Simulation summary

We ran PBEsol on Sr$_2$FeCoO$_6$ [Fm$\bar{3}$m] and found that its density of states N(E) averaged over approximately E$_F$ ± 0.2 eV is 0.437 states/eV per atom, its spin polarization near the Fermi level is -62.95 % and its largest atomic spin magnetic moment is 2.661 Bohr magnetons.